[r2SCAN] NiB/ZnS(001) stack: interfacial energy per unit area (γ_int) = 1.39 J m⁻²
[r2SCAN+rVV10] Nb(110) on AlN(10−10) (wurtzite structure) (remark: this method failed its lab check): work of separation W_sep = 3.06 J m⁻², W_ad (capped at 2γ_metal) = 3.06 J m⁻², wetting angle θ = 76 degrees
[r2SCAN+rVV10] CaGa15Sb15Te (R3m): D_calc = 5.38 g/cc, signed distance to the hull of all other phases (positive above) = 84 meV per atom, atomisation energy per atom = 3.09 eV/atom
[r2SCAN+rVV10] SnLa4AsS2 (P2/m, monoclinic): optical absorption per unit volume of a small spherical particle in water between 400 and 700 nm = 15 μm²/μm³, optical absorption per unit volume of a small spherical particle in water between 700 and 1350 nm = 8.9 μm²/μm³